Crystal, Symmetry, Method, Result
lacunar spinel V4GaSe8, F-43m, DFT-PBEsol, unit cell volume (52 atoms) 1015 Å³; volume per atom 19.51 Å³
PtNi4Ta, F-43m, DFT (r2SCAN), unit cell volume 290.2 Å³; number of atoms in the cell 24; volume per atom 12.09 Å³
AgBaSeF, P4/nmm, PET-MAD-S 1.6 (machine-learned potential), unit cell volume 180.6 Å³; number of formula units Z 2
metallic rhodium, Fm-3m, LAK, unit cell volume 58.18 Å³; number of atoms in the cell 4; volume per atom 14.54 Å³
Li7Rh, Fm-3m, DFT (r2SCAN), unit cell volume (Z = 4) 505.9 Å³
Mo3CrN4, P-3m1, SevenNet-l3i5 (machine-learned potential), unit cell volume (Z = 1) 79.42 Å³
purple plague (AuAl2), Fm-3m, PET-MAD-S 1.6 (machine-learned potential), unit cell volume (12 atoms) 219.1 Å³; volume per atom 18.25 Å³
PdRb4C16Cl6, Cm, DFT (r2SCAN), unit cell volume (108 atoms) 2082 Å³